Ba2YNpO6 (C2/m) by HSE06 hybrid DFT -> computed lowest direct bandgap 3.09 eV
NiAs-type NbS, (10-10)-plane biaxial strain: -1.5% by LAK -> electronic DOS in a window of about ±0.2 eV centered on the Fermi energy 0.650 states/eV per atom, average vF 5.397 10⁵ m/s, strain energy 6.645 meV atom⁻¹, average of the two in-plane principal stresses (tension taken as positive) -4.474 GPa
Ca2Co(CN)2 (Ibam) by r2SCAN meta-GGA -> modulus of the cobalt nuclear quadrupole coupling e²Qq/h 66.3 MHz, highest-frequency Co NQR line 14.2 MHz, electric field gradient Vzz at C -3.56 ×10²¹ V/m², ηQ(C) 0.74, electric field gradient Vzz at N 2.27 ×10²¹ V/m², ηQ(N) 0.30
NbAuAl (P63/mmc) by r2SCAN meta-GGA (remark: without LO-TO splitting) -> highest Γ-point phonon frequency 328 cm^-1
NaSr2IO6 (P21/c) by HSE06 hybrid DFT -> computed bandgap 4.9 eV
hexagonal C (0001) contact on CaMg2N2 (10-11) by r2SCAN+rVV10 with HSE06 band edges (remark: this method failed a lab check: a barrier's change between two metals on one substrate) -> electron Schottky barrier 2.81 eV, hole Schottky barrier 0.49 eV
PtAgB (10-14) surface (R-3m), B termination above Pt by r2SCAN meta-GGA -> isotropic surface stress f (tensile positive) 1.3 N/m
NaAgGaCl5 (C2/c) by HSE06 hybrid DFT -> computed bandgap 4.6 eV
Sr4SbPO (I4mm), p-type transport by HSE06 + spin-orbit coupling -> thermopower S with 1e+18 carriers/cm³ at 900 K 629 uV/K, thermopower S with 1e+19 carriers/cm³ at 900 K 431 uV/K, thermopower S with 1e+20 carriers/cm³ at 900 K 242 uV/K, thermopower S with 1e+21 carriers/cm³ at 900 K 98 uV/K
chalcopyrite GaAs0.5P0.5, native phosphorus interstitial (P(i)) by r2SCAN with HSE06 band edges -> transition level ε(1+/0) measured from the VBM 0.80 eV, transition level ε(1+/0) measured down from the CBM 1.25 eV, transition level ε(0/1-) measured from the VBM 0.98 eV, transition level ε(0/1-) measured down from the CBM 1.07 eV
NaAgCa2Br6 (R3) by r2SCAN+rVV10 -> Ag 4d orbital occupancy per atom 9.9, occupied Ag 4d band center relative to the valence band maximum -1.69 eV, Br 4p orbital occupancy per atom 5.7, occupied Br 4p band center relative to the valence band maximum -1.95 eV
Pd3In (Pm-3m) by r2SCAN meta-GGA -> Pd 4d projected DOS at the Fermi level (states/eV per Pd atom) 0.76, In 5s projected DOS at the Fermi level (states/eV per In atom) 0.19, In 5p projected DOS at the Fermi level (states/eV per In atom) 0.15
Hf3VTe8 (R-3m) by r2SCAN+rVV10 -> V/N 31 A^3/atom
BaYAgTeSe2 (Cmcm) by HSE06 + spin-orbit coupling -> electrical conductivity per relaxation time σ/τ of the undoped material at 900 K 0.00041 ×10¹⁸ per Ω m s
Sr2TeF2 (I4/mmm) by r2SCAN meta-GGA -> calculated density 4.96 g/cc, signed distance to the hull of all other phases (positive above) 16 meV atom⁻¹, atomisation energy per atom 4.86 eV atom⁻¹
BiInTe (1 0 0) surface (Pnma), InTe termination above Bi, from the bulk band edges by r2SCAN+rVV10 -> surface IP 5.3 eV
amorphous SiSrAlBOx (Si:Sr:Al:B = 76:14:5:5) by r2SCAN+rVV10 (remark: a learned potential made the glass) -> electronic dielectric constant 2.34, relative permittivity εr (static) 5.41
Y2Mo4O15 (P21/c), (100) surface by the study of adsorption in HSE06+D4 (starting from r2SCAN's structures) -> adsorption energy E_ads of OH calculated using HSE06 with the D4 dispersion correction 1.92 eV
Zn5InGe (P4/mmm) by DFT-LDA -> computed bandgap 0.0 eV
Ni4Pd11ZnSe2 (Pmmm) by r2SCAN meta-GGA (remark: the magnetic order is undecided) -> total magnetic moment per atom 0.0 μ_B/atom
interstitial chlorine segregated at the NiGe(001)/Ge(001) interface, 1.03×10¹⁴ cm⁻² by HSE06 hybrid DFT (remark: another sort of site lies lower; the Fermi level reaches a band edge; an idealized interface; the same calculation in r2SCAN failed its lab check) -> electron Schottky barrier height 0.75 eV, barrier height for hole injection from the contact -0.01 eV
Pd (Fm-3m), (110)-plane biaxial strain: +1.6% by DFT (PBEsol) -> electron-phonon coupling constant λ 0.348, electron mean free path λ (300 K) 7.395 nm
rhombohedral UCaO4, neutral missing uranium atom (V(U)), 24 atoms per supercell, pure elements as reference by SevenNet-l3i5 (machine-learned potential) -> formation energy 21.2 eV
Mn3Be (Pm-3n) by r2SCAN meta-GGA -> calculated density 6.02 g/cc, signed distance to the hull of all other phases (positive above) 156 meV atom⁻¹, atomisation energy per atom 3.31 eV atom⁻¹, total DOS at the Fermi energy 0.58 per eV per atom
PtAu2Zn4 (Cmmm) by r2SCAN meta-GGA -> shear modulus of elasticity 35.6 GPa, modulus of elasticity in tension 97.9 GPa, Poisson's ratio (μ) 0.37, calculated density 12.4 g/cc, B 128 GPa, A^U 1.5
Ag5ZnGa (P4/mmm) by r2SCAN meta-GGA -> Ag 4d projected DOS at the Fermi level (states/eV per Ag atom) 0.061, Zn 3d projected DOS at the Fermi level (states/eV per Zn atom) 0.007, Ga 4s projected DOS at the Fermi level (states/eV per Ga atom) 0.12, Ga 4p projected DOS at the Fermi level (states/eV per Ga atom) 0.77
La5Si3O (I4/mcm) by r2SCAN meta-GGA -> calculated density 5.61 g/cc
Mn2CoGe (Imm2) by r2SCAN meta-GGA (remark: without LO-TO splitting) -> highest Γ-point phonon frequency 272 cm^-1
LaMg3AlN4 (P42/m), treated as non-magnetic by r2SCAN meta-GGA -> computed lowest direct bandgap 1.98 eV
Ag4ZrSe4 (I-42m) by r2SCAN and r2SCAN+rVV10 (remark: signs depend on the cell's orientation) -> ionic part of the EO coefficient r41 1.20 pm/V, ionic part of the EO coefficient r63 1.42 pm/V
Mg3MnO4 (Cmmm) by HSE06 hybrid DFT -> computed bandgap 3.9 eV
ordered PtGe0.5Si0.5 (P21/m) by r2SCAN meta-GGA -> electric field gradient Vzz at Ge -7.15 ×10²¹ V/m², ηQ(Ge) 0.99, modulus of the germanium nuclear quadrupole coupling e²Qq/h 33.9 MHz, highest-frequency Ge NQR line 5.17 MHz, electric field gradient Vzz at Si -3.04 ×10²¹ V/m², ηQ(Si) 0.78